DFT results

Calculations on MnBeB in Cmcm, orthorhombic with r2SCAN yield a magnetic moment per formula unit of 0.00 μB.

With HSE06, we obtain for Co3AlCu2 in Amm2 (remark: another spin order may be lower) a magnetic moment of 5.34 μB per formula unit.

With AM05, we obtain for WMnPd4 in P4/mmm, tetragonal (remark: not the ground state) a net moment of 4.46 μB per formula unit.

With r2SCAN, we obtain for YScMgCo in P4mm, tetragonal a total spin moment of 1.0 μB/formula unit.

Calculations on AlCoRhNi in Pmmm with MS-PBEl (remark: another spin order may be lower) yield a magnetic moment per formula unit of 2.55 μB.

Calculations on Sc5Bi4Te in I4/m, tetragonal with PBEsol yield a magnetic moment of 0.00 μB/formula unit.

Calculations on Mn2FeB2 in P4/mbm, tetragonal with BEEF-vdW yield a net magnetic moment of 4.86 μB per formula unit.

Calculations on GaAsO3 in P-1, triclinic with r²SCAN+rVV10 yield a net moment per formula unit of 0.00 μB.

Calculations on Al32Si16Te15S in P-4 with HSEsol yield a net magnetic moment of 0.00 μB per formula unit.

Calculations on SrPb3Cu2O6 in C2 with HSE06 (remark: doubtful) yield a magnetic moment of 0.00 μB/formula unit.

With HISS, we obtain for Mg2ZnNiO4 in Pm, monoclinic (remark: another spin order may be lower) a magnetic moment of 2.0 μB per formula unit.

With HSE06, we obtain for LiOH·H2O in C2/m a net magnetic moment of 0.00 μB per formula unit.

Calculations on TaRhB in Pnma with PBE yield a total spin moment of 0.00 μB per formula unit.

Calculations on NaF in P6_3/mmc, hexagonal with r²SCANh yield a magnetic moment of 0.00 μB per formula unit.

Calculations on PdTa2Se6 in C2/m, monoclinic with optB86b-vdW yield a total spin moment of 0.00 μB per formula unit.

With r2SCAN, we obtain for PrPd5Al2 in I4/mmm, tetragonal (remark: 4f moments left out) a total magnetic moment per formula unit of 0.00 μB.

With r2SCAN, we obtain for GaAl(BO3)2 in C2, monoclinic a net magnetic moment per formula unit of 0.00 μB.

Calculations on Ba2CoO3 in Immm, orthorhombic with PBEsol (remark: other calculations of this phase find no net moment) yield a net moment of 1.49 μB/formula unit.

Calculations on YNiZn in P-62m, hexagonal with r2SCAN yield a total magnetic moment of 0.00 μB per formula unit.

Calculations on Cr2P in P-62m, hexagonal with r2SCAN yield a magnetic moment per formula unit of 1.0 μB.

With r2SCAN, we obtain for Ca2FeO2Cl2 in I4/mmm, tetragonal (remark: another spin order may be lower) a magnetic moment of 3.61 μB per formula unit.

Calculations on Bi2(CO3)3 in R-3c, rhombohedral with HSE06 yield a net moment of 0.00 μB/formula unit.

Calculations on V5Ni4Pd in P4/mmm, tetragonal with r2SCAN yield a net magnetic moment per formula unit of 0.00 μB.

With r2SCAN, we obtain for KZr30Ge8N10Te4 in P2/m a net moment of 0.00 μB/formula unit.